First-principles data

[r2SCAN] UNi5Si3 (Pnma, no. 62): net spin moment = 0.00 Bohr magnetons per atom
[r²SCAN+U] KCr(CO3)(PO4) (P2_1, no. 4): net spin moment = 0.18 Bohr magnetons per atom
[r2SCAN] TaNb2Ge2C2 (P63/mmc): net spin moment = 0.00 Bohr magnetons per atom
[r2SCAN] Ca2PdGa7 (P-4m2): net spin moment = 0.00 Bohr magnetons per atom
[LDA] Cu4MnTe4 (I-42m, no. 121): net spin moment = 0.37 Bohr magnetons per atom
[HSE06+D3] cubic boron antimonide: net spin moment = 0.00 Bohr magnetons per atom
[r²SCAN+rVV10] Hf4AsN4Cl2 (R-3m, no. 166): net spin moment = 0.00 Bohr magnetons per atom
[r2SCAN] Cu3GaS4 (I-42m, no. 121): net spin moment = 0.00 Bohr magnetons per atom